## LaYCu₄Sn₄ [P4mm, #99]
r²SCAN results
unit cell volume (10 atoms): 208.7 Å³
volume per atom: 20.87 Å³

## wolframite InTaO₄
SevenNet-0 (machine-learned potential) results
conventional cell volume: 150.4 Å³
number of atoms in the cell: 12

## NaLaTi2O6 [P4/mmm]
r²SCAN results
cell volume V: 117.0 Å³
number of formula units Z: 1

## K2ThI2Br4 [C2/m]
HSE06+D3(BJ) results
unit cell volume: 729.7 Å³
number of formula units Z: 2

## GeGa₂Te₄ [R3̄m, #166]
GGA-PBEsol results
cell volume (hexagonal axes, 21 atoms): 541.2 Å³
volume per atom: 25.77 Å³

## ScGa₂AlO₆ [R3, #146]
GGA-PBE results
unit cell volume (hexagonal axes): 305.2 Å³
number of atoms in the cell: 30
volume per atom: 10.17 Å³

## NbMoN₂ [P6̄m2, #187]
PET-OMAD-S (machine-learned potential) results
unit-cell volume: 41.05 Å³
number of formula units Z: 1

## zinc-blende GaSb [F-43m]
GGA-PBEsol results
unit cell volume: 227.8 Å³
number of atoms in the cell: 8

## CaMnF5 [C2/c]
r2SCAN+U results
cell volume V: 406.0 Å³
number of formula units Z: 4
volume per atom: 14.50 Å³

## BaCd₂ [Imma, #74]
r²SCAN results
conventional cell volume: 382.1 Å³
number of formula units Z: 4
volume per atom: 31.84 Å³

## Zr₂SiGeO₈ [I4̄m2, #119]
MACE-MPA-0+D3(BJ) (machine-learned potential) results
unit-cell volume: 279.0 Å³
number of formula units Z: 2
volume per atom: 11.62 Å³

## Pb₃Ge₂Sn [P3m1, #156]
revPBE+SOC results
unit cell volume: 220.7 Å³
number of atoms in the cell: 6

## Hf₂VSi₂ [P4/mbm, #127]
PET-OMat-S (machine-learned potential) results
volume of the unit cell (10 atoms): 166.1 Å³

## Hf4CN2 [I4/mmm]
DFT-LDA results
conventional cell volume: 181.5 Å³
number of formula units Z: 2
volume per atom: 12.97 Å³

## Tl₂Cu₂USe₄ [C2/m, #12]
r2SCAN+rVV10 results
volume of the conventional unit cell: 442.8 Å³
number of atoms in the cell: 18

## Ba₂PtTe [R3̄m, #166]
r2SCAN+rVV10 results
conventional cell volume (hexagonal axes): 446.9 Å³
number of atoms in the cell: 12

## LaMnFeGe₂ [I4̄m2, #119]
MACE-MPA-0 (machine-learned potential) results
unit cell volume: 181.6 Å³
number of formula units Z: 2

## HgP₂ [P6₃/mmc, #194]
BEEF-vdW results
remark: doubtful: it relaxed to a cell whose proportions differ from the given one's by over 8%
volume of the unit cell: 150.5 Å³
number of atoms in the cell: 6

## W2MoSe4Te2 [P-6m2]
rev-vdW-DF2 results
unit-cell volume: 205.0 Å³
number of formula units Z: 1

## KTaO₃ [Pm3̄m, #221]
GGA-PBEsol results
unit cell volume (Z = 1): 63.53 Å³

## scheelite-type PbWO₄ [I4₁/a, #88]
GGA-PBE results
unit cell volume (Z = 4): 376.3 Å³

## AuInTe₂ [I4̄2d, #122]
r2SCAN+rVV10 results
cell volume V (16 atoms): 524.3 Å³

## ZnMnTe₂ [Pmmm, #47]
optB88-vdW results
cell volume: 95.55 Å³
number of formula units Z: 1

## TiSiC2 [P63mc]
PET-OMAD-S (machine-learned potential) results
unit cell volume: 93.07 Å³
number of formula units Z: 2

## NaLaNi₄Si₂ [P6̄m2, #187]
PET-OMat-S (machine-learned potential) results
cell volume V: 139.3 Å³
number of atoms in the cell: 8

## CaPdF₄ [P2₁/c, #14]
r²SCAN results
cell volume (12 atoms): 162.6 Å³
volume per atom: 13.55 Å³

## Mo₂O₃ [R3̄c, #167]
r2SCAN+U results
volume of the conventional unit cell (hexagonal axes): 361.2 Å³
number of formula units Z: 6
volume per atom: 12.04 Å³

## Ga2TaO5 [P-1]
r²SCAN results
conventional cell volume (Z = 4): 375.4 Å³
volume per atom: 11.73 Å³

## VO [P6̄2m, #189]
MS2 results
unit-cell volume (Z = 3): 59.30 Å³
volume per atom: 9.883 Å³

## TiSiO4 [I41md]
DFT-LDA results
volume of the conventional unit cell (24 atoms): 213.2 Å³

## CuNi₃S₄ [P4̄3m, #215]
PET-OMat-S (machine-learned potential) results
unit cell volume: 130.0 Å³
number of atoms in the cell: 8

## K₂VOF₅ [C2/c, #15]
PBE+U results
conventional cell volume (36 atoms): 628.9 Å³
volume per atom: 17.47 Å³